Simulation summary

Crystal	Space group	System	Functional	Result
beta-Ga2O3	C2/m	Ge on Ga's site next to interstitial O	HSE06	double donor level (+2/+1) above Ev 0.85 eV; double donor level (+2/+1) below Ec 3.33 eV; transition level (+1/−1) above Ev 2.68 eV; transition level (+1/−1) below Ec 1.50 eV
Li4DyY3S8	R-3m	-	r2SCAN	electron mass m* in the basal (ab) plane 0.47 m0; electron mass parallel to the c-axis 0.58 m0
CoGaGe	F-43m	-	PET-OMat-S (machine-learned potential)	lowest zone-center optical phonon frequency (negative if imaginary) 174.5 1/cm
tungsten dioxydifluoride	Cc	sheet, 1-layer	HSE06	CBM depth below vacuum 6.5 eV